{"formula": "ordered Mg0.6Zn0.4", "sg": "P42/mnm, #136", "xc": "r²SCAN", "nearest neighbours (Zn–Zn) [Å]": 2.55, "nearest neighbours (Mg–Zn) [Å]": 2.73}
{"formula": "BaGaAlTe4", "sg": "P4/nbm", "case": "K on Ba's site", "xc": "DD-RSH-CAM", "transition level above valence band (0/-1) [eV]": 0.07, "transition level below conduction band (0/-1) [eV]": 1.92}
{"formula": "ordered Sr0.5Ca0.5Al", "sg": "Cmcm, #63", "xc": "r²SCAN", "states at the Fermi level [per eV per atom]": 0.41}
{"formula": "Bi(0001) on MoSi2(001) (molybdenum disilicide structure)", "xc": "r2SCAN+rVV10", "work of separation [J/m²]": 0.90, "work of adhesion (at most twice the metal's surface energy) [J/m²]": 0.62, "contact angle [degrees]": 0, "spacing [Å]": 2.45}
{"formula": "cubic Rb3Bi", "xc": "r2SCAN+rVV10", "mean electron mass [electron masses]": 0.12}
{"formula": "CuSc5S8", "sg": "F-43m, #216", "case": "holes", "xc": "HSE06+SOC", "highest power factor over relaxation time (300 K) [×10¹⁰ W/(m K² s)]": 17, "highest power factor over relaxation time (600 K) [×10¹⁰ W/(m K² s)]": 35, "highest power factor over relaxation time (900 K) [×10¹⁰ W/(m K² s)]": 42}
{"formula": "Ta2Se3", "sg": "P21/m, #11", "xc": "r²SCAN", "mean Bader basin volume (Ta) [Å³]": 14.6, "mean Bader basin volume (Se) [Å³]": 24.2}
{"formula": "PdAuZn2", "sg": "P4/mmm", "xc": "r²SCAN", "remark": "metallic, and in good metals electrons carry most of the heat", "bulk over shear modulus": 6.45, "longitudinal sound speed [km/s]": 3.81, "transverse sound speed [km/s]": 1.37, "mean sound speed [km/s]": 1.55, "Debye temperature [K]": 188, "minimum lattice thermal conductivity [W/(m K)]": 0.60}
{"formula": "Cd3Zn3S2Se4", "sg": "P3m1, #156", "case": "+1.6% axial strain along [1-100] at fixed cross-section", "xc": "GGA-PBEsol", "energy relative to the unstrained cell [meV/atom]": 1.607, "uniaxial stress, positive in tension [GPa]": 1.329}
{"formula": "YAu4Zn", "sg": "C2/m, #12", "xc": "r²SCAN", "nearest neighbours (Au–Zn) [Å]": 2.56, "nearest neighbours (Au–Au) [Å]": 2.72, "nearest neighbours (Y–Au) [Å]": 2.97}
{"formula": "RuRhNiAl3", "sg": "P4mm, #99", "case": "germanium-for-aluminum substitution (next to 6 Al, 4 Ni and 4 Ru), 1/12 substitution", "xc": "r²SCAN", "lattice constant a [Å]": 2.983, "lattice constant c [Å]": 8.623, "mean distance from the doped site to its 14 nearest neighbours [Å]": 2.699, "change in volume per atom [%]": 0.048}
{"formula": "Sr3NiIrO6", "sg": "R-3c, #167", "xc": "PBEsol+U", "remark": "without LO-TO splitting", "top optical phonon [cm⁻¹]": 645}
{"formula": "Ti4Nb3Pd", "sg": "Pmmm, #47", "xc": "r²SCAN", "log moment slope with log volume": 8.73, "hydrostatic bulk modulus [GPa]": 131}
{"formula": "LaPtAs", "sg": "I41md, #109", "xc": "r²SCAN", "states at the Fermi level [per eV per atom]": 0.41}
{"formula": "collinsite (Ca2Mg(PO4)2·2H2O)", "case": "conduction-band electrons", "xc": "HSE06+SOC", "highest power factor over relaxation time (300 K) [×10¹⁰ W/(m K² s)]": 2.9, "highest power factor over relaxation time (600 K) [×10¹⁰ W/(m K² s)]": 8.0, "highest power factor over relaxation time (900 K) [×10¹⁰ W/(m K² s)]": 14}
{"formula": "Y2MgRu", "sg": "Pnma, #62", "xc": "r²SCAN", "permittivity at 633 nm (ε1)": -2.0, "permittivity at 633 nm (ε2)": 21}